First-principles data

Calculations on SiGe (P3m1) with PET-OMAD-S (machine-learned potential) yield a unit cell volume (6 atoms) of 127.5 Å³.
With DFT-PBEsol, we obtain for VNiSi (No. 62) a volume of the unit cell of 142.5 Å³ and a number of formula units Z of 4.
Calculations on Ga2Al4Sb3As3 (P3m1) with DFT-r2SCAN yield a unit-cell volume of 311.1 Å³ and a number of formula units Z of 1.
With r2SCAN+rVV10, we obtain for Cs₂HfI₂Br₄ (No. 139) a cell volume V (Z = 2) of 679.7 Å³ and a volume per atom of 37.76 Å³.
With DFT-r2SCAN, we obtain for AuInGeSe₄ (No. 82) a volume of the unit cell (14 atoms) of 367.6 Å³.
Calculations on RhIn₂ (No. 123) with DFT-PBEsol yield a cell volume V (3 atoms) of 62.27 Å³ and a volume per atom of 20.76 Å³.
With DFT-r2SCAN, we obtain for Ca₅Lu₄O₁₁ (No. 12) a unit cell volume of 542.0 Å³ and a number of formula units Z of 2.
With DFT-PBEsol, we obtain for Li₂GaBS₄ (No. 82) a volume of the unit cell of 274.2 Å³, a number of formula units Z of 2 and a volume per atom of 17.14 Å³.
With DFT-r2SCAN, we obtain for vacancy-ordered double perovskite Cs₂TeCl₆ (No. 225) a conventional cell volume of 1182 Å³, a number of formula units Z of 4 and a volume per atom of 32.83 Å³.
With AM05, we obtain for Ba₂P₂O₇ (No. 12) a cell volume of 360.4 Å³, a number of atoms in the cell of 22 and a volume per atom of 16.38 Å³.
With GFN1-xTB (tight binding), we obtain for In3BP3As (Cm) a cell volume V of 360.8 Å³ and a number of formula units Z of 2.
With DFT-HSE06, we obtain for SrAg5 (P6/mmm) a unit-cell volume (6 atoms) of 134.0 Å³.
With DFT-r2SCAN, we obtain for LiAlSi₂O₆ (No. 41) a unit-cell volume (40 atoms) of 500.4 Å³.
Calculations on HfZrZnIn (No. 99) with mBEEF yield a cell volume V (Z = 1) of 78.31 Å³.
With DFT-PBEsol, we obtain for PrFeSi (No. 129) a unit-cell volume of 104.8 Å³ and a number of formula units Z of 2.
Calculations on CuHg2GaSe4 (Aem2) with PET-OMat-S (machine-learned potential) yield a volume of the unit cell (Z = 4) of 842.3 Å³ and a volume per atom of 26.32 Å³.
Calculations on GdIrZn₄ (No. 216) with DFT-r2SCAN yield a volume of the unit cell of 371.5 Å³, a number of atoms in the cell of 24 and a volume per atom of 15.48 Å³.
With rigid-ion Morse (force field), we obtain for ZnSnO3 (C2) a volume of the unit cell of 165.8 Å³ and a number of atoms in the cell of 10.
Calculations on Sn₃SiGe₂O₁₂ (No. 3) with DFT-PBEsol yield a cell volume V of 276.6 Å³ and a number of atoms in the cell of 18.
Calculations on CaCdS₂O₈ (No. 38) with SevenNet-l3i5 (machine-learned potential) yield a cell volume V of 312.6 Å³ and a number of formula units Z of 2.
With PET-OMAD-S (machine-learned potential), we obtain for ZrNb₂C₂ (No. 71) a volume of the unit cell (Z = 2) of 137.6 Å³.
Calculations on InAl₅P₆ (No. 21) with GFN1-xTB (tight binding) yield a volume of the conventional unit cell (Z = 2) of 535.4 Å³.
With DFT-r2SCAN, we obtain for Sr₄CoO₅ (No. 63) a unit cell volume (40 atoms) of 636.0 Å³.
Calculations on Al₅N₂PAs₂ (No. 160) with HSEsol yield a volume of the conventional unit cell (hexagonal axes) of 500.1 Å³, a number of atoms in the cell of 30 and a volume per atom of 16.67 Å³.
With DFT-PBEsol, we obtain for W2Si3C5 (I-4m2) a conventional cell volume (20 atoms) of 227.2 Å³ and a volume per atom of 11.36 Å³.
Calculations on Pt₅Pd₃ (No. 166) with DFT-PBEsol yield a unit cell volume (hexagonal axes, 24 atoms) of 355.5 Å³ and a volume per atom of 14.81 Å³.
Calculations on In₂GaP₃ (No. 119) with DFT-PBE yield a volume of the unit cell of 294.6 Å³ and a number of atoms in the cell of 12.
Calculations on Zn₄HgSeTe₄ (No. 1) with DFT-PBEsol yield a cell volume (10 atoms) of 279.2 Å³.
Calculations on Ti₂CoNiGe₂ (No. 26) with r2SCAN+rVV10 yield a conventional cell volume (12 atoms) of 162.2 Å³ and a volume per atom of 13.52 Å³.
Calculations on CaZn₃O₄ (No. 6) with MACE-MPA-0 (machine-learned potential) yield a cell volume V (Z = 1) of 109.3 Å³.
Calculations on YPt₃P (No. 99) with mBEEF yield a unit cell volume (Z = 1) of 84.28 Å³.
Calculations on Co3Pt2Al3 (R-3m) with EAM (force field) yield a conventional cell volume (hexagonal axes, 24 atoms) of 316.1 Å³.